Calculated properties

Nb2MgBa3O9 (space group P-3m1), temp. 300 K
functional: r2SCAN
cubic forces at classical thermal displacements percent of harmonic: 14
four phonon percent of heat carrying phonons scattering: 6
tunnelling percent of conductivity: 10